Computed values

Crystal; Symmetry; Method; Cell volume V [Å³]; Number of formula units Z
TaV5W6; Immm; r²SCAN; 356.2; 2